According to r²SCAN+rVV10, LiPbPuBr6 (space group P-31c) has a calculated least direct gap of 1.06 eV and a calculated band gap with spin-orbit coupling of 0.88 eV.
According to HSE06 hybrid DFT, CmP5 (space group P2_1/m) has a calculated least direct gap of 0.60 eV and a calculated band gap with spin-orbit coupling of 0.57 eV.
According to HSE06 hybrid DFT, Na2B2O4(OH)4·6H2O (space group P-1) has a calculated least direct gap of 6.51 eV and a calculated band gap with spin-orbit coupling of 6.49 eV.
According to HSE06 hybrid DFT, CsPdI2Br6 (space group C2) has a calculated least direct gap of 1.33 eV.
At the HSE06 hybrid DFT level, LiBaCoH6 (space group P312) shows a calculated least direct gap of 3.74 eV and a calculated band gap with spin-orbit coupling of 3.27 eV.
According to HSE06 hybrid DFT, La(OH)2F (space group P21/m) has a calculated least direct gap of 6.29 eV and a calculated band gap with spin-orbit coupling of 6.28 eV.
At the r²SCAN+rVV10 level, FrPt2Te3 (space group R-3m) shows a calculated least direct gap of 0.80 eV, a calculated band gap with spin-orbit coupling of 0.59 eV and a calculated least direct gap with spin-orbit coupling of 0.59 eV.
According to HSE06 hybrid DFT, CaSnTe2 (space group P4/mmm) has a calculated least direct gap of 0.50 eV, a calculated band gap with spin-orbit coupling of 0.25 eV and a calculated least direct gap with spin-orbit coupling of 0.25 eV.
According to r²SCAN+rVV10, Fr2PdPo2 (space group Immm) has a calculated least direct gap of 1.21 eV, a calculated band gap with spin-orbit coupling of 0.11 eV and a calculated least direct gap with spin-orbit coupling of 0.86 eV.
At the HSE06 hybrid DFT level, KSrSmBr6 (space group P-31c) (remark: 4f levels left out) shows a calculated least direct gap of 5.59 eV.
According to HSE06 hybrid DFT, Tl2Se2O5 (space group P1) has a calculated least direct gap of 4.38 eV, a calculated band gap with spin-orbit coupling of 4.23 eV and a calculated least direct gap with spin-orbit coupling of 4.34 eV.
According to HSE06 hybrid DFT, BeMoF5 (space group C2/c) has a calculated least direct gap of 4.40 eV.